Calculated properties

formula & symmetry & method & formation enthalpy [eV per atom] & experiment \\
\hline
orthorhombic B1 Co2 Ni2 & Ibam & r2SCAN & -0.03 & - \\
tetragonal O4 Rb2 U1 & I4/mmm & r2SCAN+rVV10 & -2.87 & formation enthalpy = -1922.7 kJ/mol (298.15 K, solution calorimetry) \\
LiYSe & R-3m & r2SCAN & -1.33 & - \\
cubic Cr1 Li1 O2 & Fd-3m & r2SCAN+U & -2.41 & - \\